First-principles data

Task: estimate the hybrid DFT (HSE06) result for Cu2O(SO4) (Fddd).
Answer: conventional cell volume (64 atoms) 718.7 Å³